[GGA-PBEsol] intermetallic HfZrPd (P4/nmm): magnetic moment per formula unit = 0.00 μB
[r²SCAN] Lu7Y8CuO16(O2)8 (P1): magnetic moment per formula unit = 0.00 μB
[r²SCAN+rVV10] scandium chromium oxide Sc3CrO6 (R-3) (remark: in its own antiferromagnetic order): magnetic moment per formula unit = 0.00 μB
[TPSS] V4Mo3Ni (P4/mmm) (remark: another spin order may be lower): magnetic moment per formula unit = 0.97 μB